{"formula": "Ba2SeS", "sg": "P4/mmm", "xc": "PBEsol+D3", "conventional cell volume (4 atoms) [Å³]": 132.3}
{"formula": "ScCrB2O6", "sg": "R-3", "xc": "PBE+U", "conventional cell volume (hexagonal axes, Z = 3) [Å³]": 290.7}